{"formula": "CaMgSbCl", "sg": "R-3m", "xc": "r²SCAN+D3(BJ)", "volume [Å³/atom]": 26.7}
{"formula": "VTcN₄H₄", "sg": "Pmma", "xc": "r2SCAN", "volume [Å³/atom]": 8.0}